Calculated properties

* NaBrF2 (P63/mmc, No. 194): GGA-PBEsol unit cell volume 146.3 Å³, number of formula units Z 2, volume per atom 18.29 Å³
* CaFeSi2 (Cmcm): r²SCAN unit cell volume (Z = 4) 282.1 Å³, volume per atom 17.63 Å³
* hexagonal VB2: GGA-PBEsol unit cell volume 22.99 Å³, number of atoms in the cell 3
* MgCd3SeTe3 (Pm): PET-OMAD-S+D3(BJ) (machine-learned potential) volume of the unit cell 249.2 Å³, number of atoms in the cell 8, volume per atom 31.15 Å³
* Rb2InTe2 (P21/c, No. 14): r2SCAN+rVV10 volume of the conventional unit cell 881.4 Å³, number of atoms in the cell 20
* monoclinic Pt3Si: GGA-PBEsol unit-cell volume (Z = 4) 233.6 Å³
* K2MgTiS4 (Fddd, No. 70): r2SCAN+rVV10 volume of the unit cell 1738 Å³, number of atoms in the cell 64, volume per atom 27.16 Å³
* La2Pd2ZnSn (Pmc21, No. 26): GGA-PBEsol volume of the unit cell (12 atoms) 266.1 Å³